compound	space group	system	method	photodiode 3 dB bandwidth [GHz]	QE (λ = 248 nm) [%]	efficiency-bandwidth product [GHz]	saturation current density J_sat [A/cm²]
Cd2(CN2)S	P-4m2, tetragonal	wavelength: 248, thickness: 2000, diameter: 50, bias: 3, gap: HSE06, bands: semilocal	a photodiode's simulation (drift-diffusion, with HSE06's gap and AMSET on r2SCAN's bands)	1.59	100	1.59	63.0
Cs2CaH4	I4/mmm, tetragonal	wavelength: 248, thickness: 2000, diameter: 50, bias: 3, gap: HSE06, bands: semilocal	a photodiode's simulation (drift-diffusion, with HSE06's gap and AMSET on r2SCAN's bands)	3.89	100	3.89	195.8